V$_2$Zr$_2$Se$_7$Te (space group Pm, No. 6), lattice fixed to that of Hf$_2$Zr$_2$Se$_7$Te / PBEsol+DMFT / electronic heat capacity coefficient γ: 114.42 mJ/(mol K²)
Zr$_4$RuAlC$_2$ (space group P$\bar{6}$m2, No. 187), under an applied pressure of 4 GPa / PBEsol+DMFT / electronic heat capacity coefficient γ: 11.800 mJ/(mol K²)
Ba2HfNbO6 (space group Fm-3m) / PBEsol+DMFT / electronic heat capacity coefficient γ: 10.91 mJ/(mol K²)
TaRu$_2$In (space group Fm$\bar{3}$m, No. 225) / PBEsol+DMFT / electronic heat capacity coefficient γ: 0.820 mJ/(mol K²)
ZrWCoSi2 (space group I-4m2) / PBEsol+DMFT / electronic heat capacity coefficient γ: 21.505 mJ/(mol K²)
HfCo$_5$ (space group Cmmm, No. 65) / PBEsol+DMFT / electronic heat capacity coefficient γ: 66.84 mJ/(mol K²)
CoPt, (10-10) film, about 9 Å thick, with Al for the outermost Pt / PBEsol+DMFT / electronic heat capacity coefficient γ: 38.82 mJ/(mol K²)
Hf$_4$Nb$_4$Mo (space group I4/mmm, No. 139) / PBEsol+DMFT / electronic heat capacity coefficient γ: 37.377 mJ/(mol K²)
Mn5Co (space group P-62m) / PBEsol+DMFT / electronic heat capacity coefficient γ: 20.172 mJ/(mol K²)
NdNi4Ag (space group F-43m) / PBEsol+DMFT / electronic heat capacity coefficient γ: 38.028 mJ/(mol K²)
MoWO$_5$ (space group Amm2, No. 38) / PBEsol+DMFT / electronic heat capacity coefficient γ: 8.911 mJ/(mol K²)
TaNbRu2Co2Al2 (space group P-4m2), 1 + 1 superlattice / PBEsol+DMFT / electronic heat capacity coefficient γ: 36.624 mJ/(mol K²)
AlNiP (space group P4/nmm, No. 129) / PBEsol+DMFT / electronic heat capacity coefficient γ: 0.810 mJ/(mol K²)
CaCu$_3$O$_4$ (space group Cmmm, No. 65), -1.5% axial strain in the [010] direction / PBEsol+DMFT / electronic heat capacity coefficient γ: 25.152 mJ/(mol K²)
Co$_2$NiPt$_3$ (space group P3m1, No. 156) / PBEsol+DMFT / electronic heat capacity coefficient γ: 134.70 mJ/(mol K²)
Pd$_2$Au (space group Immm, No. 71) / PBEsol+DMFT / electronic heat capacity coefficient γ: 9.948 mJ/(mol K²)